Simulation summary

GdSnTe (space group P4/nmm) by r²SCAN → conventional cell volume (6 atoms) 173.2 Å³, volume per atom 28.86 Å³
W₂MoS₃Se₃ (space group Cm) by PBE+D3(BJ) → volume of the conventional unit cell 336.4 Å³, number of formula units Z 2
Nb₂Tl (space group I4/mmm) by GGA-PBEsol → conventional cell volume (6 atoms) 114.8 Å³, volume per atom 19.13 Å³
AlBN₂ (space group Cm) by rev-vdW-DF2 → unit cell volume 225.5 Å³, number of atoms in the cell 24, volume per atom 9.395 Å³
Y₃HfAl₈ (space group P3m1) by MACE-MPA-0 (machine-learned potential) → cell volume 234.7 Å³, number of formula units Z 1
indium(II) selenide (InSe) (space group P2₁/c) by vdW-DF3-opt2 → unit-cell volume 211.7 Å³, number of formula units Z 4
Mg26SnSe27 (space group Fm-3m) by HSEsol → conventional cell volume 4383 Å³, number of atoms in the cell 216, volume per atom 20.29 Å³
Hf4CP3 (space group Pmmm) by GGA-PBE → volume of the conventional unit cell 133.2 Å³, number of atoms in the cell 8